formula	space group	measured	functional	ΔH_f [eV per atom]
Cu₂BiBS₄	Ama2	-	DFT-PBE	-0.27
sodium yttrium bromide (Na₃YBr₆)	R-3	-	r2SCAN+rVV10	-1.92
otavite (CdCO3)	R-3c	formation enthalpy = -750.6 kJ/mol (otavite, 298 K)	DFT-PBEsol	-1.41
AuLaGe	P6₃mc	-	DFT-PBE	-0.89
ZnLiKS₂	P3m1	-	DFT (r2SCAN)	-1.28
PtHfSe2S2	R-3m	-	r2SCAN+D4	-1.12
Ba2MgCl6	C2/m	-	r2SCAN+rVV10	-2.73
Sc3MgNi2B4	Pmmm	-	DFT-PBE	-0.60